Simulation summary

With DFT (r2SCAN), we obtain for LaAuAs2 (P4/nmm) a unit cell volume (8 atoms) of 180.3 Å³.

Calculations on CaCu2Al3 (P6/mmm) with PET-OMAD-S (machine-learned potential) yield a unit cell volume of 100.5 Å³, a number of formula units Z of 1 and a volume per atom of 16.74 Å³.

Calculations on Sr2YAgSe4 (Cmmm) with DFT (r2SCAN) yield a unit cell volume of 445.4 Å³ and a number of atoms in the cell of 16.

With DFT (r2SCAN), we obtain for BaAl2Ge2 (P-3m1) a unit cell volume (5 atoms) of 124.1 Å³.